compound; symmetry; method; remark; result
sodium sulphide; Pmm2; r2SCAN; -; net moment per formula unit 0.00 μB
CrGa; Cmcm; mBEEF; another spin order may be lower; magnetic moment per formula unit 1.12 μB
InV3O8; P1; r2SCAN+U; -; net magnetic moment 2.00 μB/formula unit
MnIn12; Im-3; PBEsol; other calculations of this phase find no net moment; net magnetic moment 3.36 μB/formula unit
PbNbO3; Imma; r2SCAN; -; net magnetic moment 0.00 μB per formula unit
AlIrI2Br4; P-1; r2SCAN+rVV10; -; net moment per formula unit 0.00 μB
Ba4SnO6; R-3c; r2SCAN; -; total spin moment 0.00 μB/formula unit
BaPtP; P213; r2SCAN+rVV10; -; net moment 0.00 μB/formula unit
Ce2Ni12As7; P-6; r2SCAN; -; total magnetic moment 1.82 μB per formula unit
Mn2VAl3; P4/mmm; r2SCAN; another spin order may be lower; total magnetic moment 5.48 μB/formula unit
CsRbMnO2; P212121; PBE+U; -; total magnetic moment 0.00 μB per formula unit
KLiF2; P4/mmm; r2SCAN; -; total spin moment 0.00 μB/formula unit
MgB9N; R-3m; r2SCAN; -; magnetic moment 0.00 μB/formula unit
CuCrF6; P21/c; r2SCAN+U; -; magnetic moment 1.00 μB/formula unit
IrCo5; P-62m; r2SCAN-L; -; total magnetic moment per formula unit 8.87 μB
CuH4CoO4; P-1; r2SCAN+rVV10; another spin order may be lower; net magnetic moment 4.0 μB/formula unit
Fe3PbSi2; P-6m2; r2SCAN+rVV10; another spin order may be lower; total magnetic moment 6.96 μB per formula unit
CuSe2O7; C2/c; r2SCAN+U+rVV10; -; total magnetization per formula unit 0.00 Bohr magnetons
zinc blende SnSi; -; r2SCAN+rVV10; -; magnetic moment 0.00 μB per formula unit
Mn2RhPb3; Cmmm; r2SCAN; -; total magnetic moment 0.00 μB per formula unit
beta-iron monoboride; Pnma; optB88-vdW; -; magnetic moment per formula unit 1.14 μB
K3UNb2O9; P-3m1; r2SCAN+U; -; total spin moment per formula unit 1.00 μB
Li2Ba2GeSbS2; P-4m2; vdW-DF3-opt2; -; net moment 0.00 μB/formula unit
TiRuP; P-62m; r2SCAN; -; net magnetic moment 0.00 μB/formula unit
ThRhAl; P-62m; r2SCAN; -; total magnetic moment 0.00 μB/formula unit
Cs2PbHgBr6; Fm-3m; r2SCAN+rVV10; -; total magnetic moment 0.00 μB/formula unit
NaZnBi6; R-3; r2SCAN; -; magnetic moment per formula unit 0.00 μB
CdPt3O6; Cmmm; HSE06; -; total spin moment 0.00 μB per formula unit
Ba2TiPoO6; Fm-3m; r2SCAN; -; net moment 0.00 μB/formula unit
CaTb2Mg2Ni3; Cm; PBEsol; 4f moments left out; total spin moment 0.00 μB per formula unit
Mn2Be3B; P63/mmc; r2SCAN; -; total spin moment 0.00 μB per formula unit
GdPt3; Pm-3m; r2SCAN; -; total spin moment per formula unit 0.00 μB